At the r2SCAN level, trigonal Ba₃SrRu₂O₉ (barium strontium ruthenium oxide) (space group P3̄m1) (temperature: 300 K) shows a phonon frequency below which 50% of the heat is carried for a grain size of 100 nm of 72 1/cm and a phonon frequency below which 90% of the heat is carried for a grain size of 100 nm of 300 1/cm.
At the r2SCAN level, tetragonal La₂Zr₂O₅S₂ (space group I4/mmm) (temperature: 600 K) shows a phonon frequency below which 50% of the heat is carried for a grain size of 100 nm of 75 1/cm and a phonon frequency below which 90% of the heat is carried for a grain size of 100 nm of 312 1/cm.
According to r2SCAN, tetragonal Zr₉S₂ (zirconium sulfide) (space group I4₁/amd) (temperature: 600 K) has a phonon frequency below which 50% of the heat is carried for a grain size of 100 nm of 53 1/cm and a phonon frequency below which 90% of the heat is carried for a grain size of 100 nm of 131 1/cm.
According to r2SCAN, alpha-IrSn₄ (temperature: 300 K) has a phonon frequency below which 50% of the heat is carried for a grain size of 100 nm of 42 1/cm and a phonon frequency below which 90% of the heat is carried for a grain size of 100 nm of 104 1/cm.